| Crystal | Symmetry | Theory | Effective mass of electrons [m0] |
|---|---|---|---|
| Zn₃AsICl₂ | Pm, #6 | r²SCAN+rVV10 | 0.25 |